First-principles data

Compound  Space group  System  Theory  Remark  Result
In8Te3Se4S  P3m1  neutral In vacancy (site 4 of 8), 48-atom cell  mBEEF  doubtful  total spin moment m_s of the cell 0.428 μB; maximum site-projected spin moment 0.041 μB
Mg2CuGaS4  #121  As(S) defect, 1 of 16 replaced  DFT-PBEsol  doubtful  total spin moment m_s of the cell 0.333 μB; maximum site-projected spin moment 0.085 μB
K2NaGaI4  #10  Se(I) defect (next to 2 Ga, 3 K and 1 Na), 6.25% Se doping  DFT-HSE06  -  total spin moment m_s of the cell 1 μB